Computed values

HSE06 hybrid DFT predicts that NbMo2 (space group P-3m1) has a volume of the conventional unit cell (Z = 1) of 48.24 Å³.
r2SCAN meta-GGA gives LiSiBS4 (space group I-4) a conventional cell volume of 250.5 Å³ and a number of formula units Z of 2.
r2SCAN meta-GGA gives RbYTe2 (space group No. 194) a conventional cell volume (8 atoms) of 300.8 Å³ and a volume per atom of 37.60 Å³.
DFT (PBEsol) predicts that Ag3Al (space group I4/mmm) has a unit cell volume of 129.5 Å³ and a number of atoms in the cell of 8.